orthorhombic BaSbO(BO3) (Pnma, no. 62)
functional: DFT (r2SCAN)
remark: without LO-TO splitting
ω_max(Γ): 1298 cm-1

triclinic C16H12N4O2S (P-1, no. 2)
functional: hybrid DFT (HSE06)
calculated minimum direct band gap: 1.25 eV
calculated E_g^SOC: 1.25 eV

monoclinic SrBi2Mo4O16 (C2/c, no. 15)
functional: r2SCAN shifted to the HSE06 gap
refractive index at 589 nm for light polarized along b: 2.30
refractive index at 25° from [001] at a wavelength of 589 nm: 2.31
n (λ = 589 nm, E at 26° to a): 2.35

cubic Sc3GaO (Pm-3m, no. 221)
functional: DFT-PBEsol
remark: without LO-TO splitting
ω_max(Γ): 532 cm-1

BaLa2Ni9 (R-3m)
functional: DFT (r2SCAN)
bulk resistivity times mean free path along the axis where the product is largest: 32.9 ×10⁻¹⁶ Ω m²
current spin polarization: 6 %

monoclinic Ag2AuTe5 (C2/m, no. 12)
functional: r2SCAN+rVV10
electronic density of states N(E_F) with SO coupling: 0.28 per eV per atom

orthorhombic MgRuB (Fddd, no. 70)
functional: DFT (r2SCAN)
formation enthalpy: -0.28 eV per atom

KMoO3(IO3) (P21/c)
functional: DFT (r2SCAN)
VB1–VB2 splitting: 0.00 eV

BaSr2AlO4F (I4/mcm), (100) surface, ending in Sr over 2 O, from the bulk band edges
functional: hybrid DFT (HSE06)
surface EA: -1.25 eV

monoclinic SrPbMgO2ICl (Cm, no. 8)
functional: HISS+SOC
atomic volume: 23.4 Å3/atom

Mg6Al7 (R-3m)
functional: DFT (r2SCAN)
shortest Al–Al bond length: 2.68 Å
shortest Mg–Mg bond length: 2.85 Å
minimum magnesium–aluminum bond distance d_min: 2.98 Å

tetragonal La2Pd3CuGe4 (P-4m2, no. 115)
functional: DFT (r2SCAN)
imaginary part of the dielectric constant due to interband transitions at 3 eV: 8.2
imaginary part of the dielectric constant due to interband transitions at 5 eV: 7.6

orthorhombic ordered Sr2.5Ca0.5AlO4F (Fmm2, no. 42), electrons
functional: HSE06+SOC
S (600 K, doping 1e+18 cm⁻³): -467 μV/K
S (600 K, doping 1e+19 cm⁻³): -272 μV/K
S (600 K, doping 1e+20 cm⁻³): -105 μV/K

SiC2N4 (111) grown on GaPO4 (0001)
functional: r2SCAN+rVV10
closest atomic contact across the interface: 1.65 Å

orthorhombic KTl2Pb2Br7 (Imm2, no. 44)
functional: r2SCAN+rVV10
V_zz at the K nucleus: -1.04 ×10²¹ V/m²
EFG asymmetry parameter η at the K site: 0.84
K NQCC (absolute value): 1.52 MHz
position of the highest-frequency peak in the potassium NQR spectrum: 0.843 MHz
V_zz at the Tl nucleus: 1.50 ×10²¹ V/m²
EFG asymmetry parameter η at the Tl site: 0.99

orthorhombic MgNb2O4 (Pnnm, no. 58), (010) surface
functional: DFT (r2SCAN)
remark: may be polar
specific surface energy: 1.97 J/m^2